Simulation summary

[DFT-r2SCAN] double perovskite Sr2DyRuO6, for T = 300 K: median mean free path of heat-carrying phonons = 25 nm, median group velocity of heat-carrying phonons = 2.8 km s⁻¹, median phonon lifetime (heat-carrying modes) = 8.1 ps
[r2SCAN+U] Sr2Ni(SeO3)3 (space group P-1), at 300 K: median mean free path of heat-carrying phonons = 16 nm, median group velocity of heat-carrying phonons = 2.2 km s⁻¹, median phonon lifetime (heat-carrying modes) = 6.0 ps